DFT results

Q: What does r2SCAN+rVV10 give for Fr$_{4}$ZrSe$_{4}$ [I$\bar{4}$2m]?
A: The effective mass of conduction electrons within the a–b plane is 0.44 m₀ and the electron effective mass along [001] is 0.48 m₀.

Q: What does r2SCAN+U give for Sr4Mn3O10 [Cmce]?
A: The electron effective mass along [001] is 8.9 m₀ and the electron effective mass along a is 9.8 m₀.

Task: estimate the r2SCAN+U result for K$_{3}$LiNiO$_{4}$ [C2/c].
Answer: conduction-band effective mass 13° off the bc-plane normal 2.8 m₀, electron effective mass along [010] 4.5 m₀ and electron m* at 13° relative to the c axis 6.3 m₀

Q: What does DFT-r2SCAN give for TcOF$_{2}$ [Pnna]?
A: The electron effective mass along [001] is 2.5 m₀, the electron effective mass along a is 9.3 m₀ and the electron effective mass along [010] is 9.5 m₀.

Q: What does r2SCAN+U give for SrGaMoO$_{5}$ [C2/c]?
A: The electron effective mass along [001] is 1.3 m₀, the electron effective mass perpendicular to the bc plane is 2.5 m₀ and the electron effective mass along [010] is 17 m₀.

Task: estimate the r2SCAN+U result for MgV$_{4}$O$_{4}$(PO$_{4}$)$_{4}$ [P$\bar{1}$].
Answer: m$_{e}$* at 8° from [110] 3.1 m₀, m$_{e}$* at 12° from [1$\bar{1}$0] 4.5 m₀ and electron effective mass at 2° from the normal to the ab plane 34 m₀

Task: estimate the r2SCAN+rVV10 result for TlCu$_{2}$IBr$_{2}$ [P2$_{1}$/m].
Answer: m$_{e}$* at 4° from [10$\bar{1}$] 0.34 m₀, electron effective mass along [010] 0.51 m₀ and m$_{e}$* at 8° from [101] 0.76 m₀

Task: estimate the r2SCAN+U result for zinc cobalt tungsten oxide (Zn2CoWO6) [R3, rhombohedral].
Answer: effective mass of conduction electrons within the a–b plane 1.3 m₀ and electron effective mass along [001] 20 m₀

Task: estimate the DFT-r2SCAN result for CdPtF$_{6}$ [P$\bar{3}$1c].
Answer: effective mass of conduction electrons within the a–b plane 2.4 m₀ and electron effective mass along [001] 1.3 m₀

Q: What does DFT-r2SCAN give for LaAl$_{2}$CmO$_{6}$ [Imm2]?
A: The electron effective mass along [010] is 4.9 m₀, the electron effective mass along a is 6.0 m₀ and the electron effective mass along [001] is 8.5 m₀.

Q: What does r2SCAN+rVV10 give for TlAg$_{2}$RhBr$_{6}$ [R$\bar{3}$]?
A: The effective mass of conduction electrons within the a–b plane is 0.91 m₀ and the electron effective mass along [001] is 1.1 m₀.

Task: estimate the r2SCAN+rVV10 result for C$_{13}$H$_{10}$N$_{2}$O$_{3}$ [P$\bar{1}$].
Answer: effective electron mass along a direction 12° from [010] 2.4 m₀, conduction-band effective mass 11° off the bc-plane normal 2.7 m₀ and electron m* at 3° relative to the c axis 10 m₀

Q: What does DFT-r2SCAN give for RbNi$_{2}$S$_{3}$ [R$\bar{3}$m]?
A: The effective mass of conduction electrons within the a–b plane is 0.42 m₀ and the electron effective mass along [001] is 1.4 m₀.

Task: estimate the r2SCAN+U+rVV10 result for Rb$_{2}$VBr$_{6}$ [Immm].
Answer: electron effective mass along a 0.78 m₀, electron effective mass along [010] 2.1 m₀ and electron effective mass along [001] 6.3 m₀

Q: What does r2SCAN+rVV10 give for In$_{2}$SbP [Cm]?
A: The electron effective mass along [010] is 0.031 m₀, the m$_{e}$* at 25° from [101] is 0.047 m₀ and the m$_{e}$* at 10° from [10$\bar{1}$] is 0.048 m₀.

Q: What does DFT-r2SCAN give for monoclinic double perovskite Sr$_{2}$HoNbO$_{6}$?
A: The electron effective mass along [010] is 0.92 m₀, the m$_{e}$* (2° from [100]) is 1.0 m₀ and the electron effective mass at 2° from the normal to the ab plane is 1.2 m₀.

Q: What does DFT-r2SCAN give for Np$_{3}$CmO$_{8}$ [R$\bar{3}$m]?
A: The effective mass of conduction electrons within the a–b plane is 4.2 m₀ and the electron effective mass along [001] is 5.3 m₀.

Task: estimate the r2SCAN+rVV10 result for KAgBeCl$_{4}$ [P2$_{1}$/m].
Answer: electron effective mass at 9° from the normal to the ab plane 0.58 m₀ and m$_{e}$* perpendicular to that axis 0.47 m₀

Task: estimate the DFT-r2SCAN result for SrAg2GeSe2S2 [C2].
Answer: electron m* at 3° relative to the c axis 0.18 m₀, electron effective mass along [010] 0.27 m₀ and conduction-band effective mass 3° off the bc-plane normal 0.42 m₀

Q: What does r2SCAN+rVV10 give for CsLaGeI$_{6}$ [P312]?
A: The effective mass of conduction electrons within the a–b plane is 1.8 m₀ and the electron effective mass along [001] is 2.4 m₀.

Task: estimate the DFT-r2SCAN result for PaNH$_{2}$ [Pmmn].
Answer: electron effective mass along [010] 0.83 m₀, electron effective mass along [001] 3.6 m₀ and electron effective mass along a 9.8 m₀

Q: What does r2SCAN+rVV10 give for TlUH2Br8 [P-1]?
A: The electron m* at 5° relative to the c axis is 4.2 m₀ and the conduction-band effective mass 5° off the ac-plane normal is 29 m₀.

Task: estimate the r2SCAN+U result for RaGdFe2O5 [P4/mmm].
Answer: effective mass of conduction electrons within the a–b plane 7.6 m₀ and electron effective mass along [001] 7.1 m₀

Task: estimate the r2SCAN+rVV10 result for K4NpS5 [I4/m].
Answer: electron effective mass along [001] 1.2 m₀

Task: estimate the r2SCAN+U+rVV10 result for K$_{5}$CrCl$_{8}$ [Cmmm].
Answer: electron effective mass along [010] 39 m₀ and electron effective mass along a 39 m₀

Task: estimate the r2SCAN+rVV10 result for HfSnS$_{4}$ [C2/m].
Answer: electron effective mass along [001] 0.24 m₀, electron effective mass along [010] 0.45 m₀ and electron effective mass perpendicular to the bc plane 2.8 m₀

Task: estimate the DFT-r2SCAN result for Li2PaSbO6 [R-3].
Answer: effective mass of conduction electrons within the a–b plane 30 m₀

Q: What does DFT-r2SCAN give for Y$_{6}$IrO$_{12}$ [R$\bar{3}$]?
A: The effective mass of conduction electrons within the a–b plane is 26 m₀ and the electron effective mass along [001] is 39 m₀.

Task: estimate the DFT-r2SCAN result for Ho2SiO4S [Pbcm].
Answer: electron effective mass along [010] 0.31 m₀, electron effective mass along a 0.93 m₀ and electron effective mass along [001] 1.3 m₀

Q: What does r2SCAN+U give for Co$_{2}$FeO$_{4}$ [Imma]?
A: The electron effective mass along [010] is 1.6 m₀, the electron effective mass along a is 4.3 m₀ and the electron effective mass along [001] is 4.8 m₀.

Task: estimate the DFT-r2SCAN result for VO(AsO$_{4}$) [Pna2$_{1}$].
Answer: electron effective mass along a 3.3 m₀, electron effective mass along [010] 5.6 m₀ and electron effective mass along [001] 9.9 m₀

Q: What does r2SCAN+rVV10 give for BaHgSiS$_{4}$ [Ama2]?
A: The electron effective mass along [001] is 0.84 m₀, the electron effective mass along [010] is 4.6 m₀ and the electron effective mass along a is 5.0 m₀.